Computed values

formula & symmetry & theory & unscreened plasma energy of the conduction electrons [eV] & lowest of the three principal unscreened plasma energies [eV] & energy of the lowest plasmon mode [eV] & solar absorptivity of the opaque material [%] & luminous transmittance of a 10 nm thick film [%] & width of the photon-energy range with hyperbolic dispersion [eV] \\
\hline
VMn2Zn & P4/mmm & DFT (r2SCAN) & 4.49 & 3.51 & 15.13 & 46 & 22 & 0.00 \\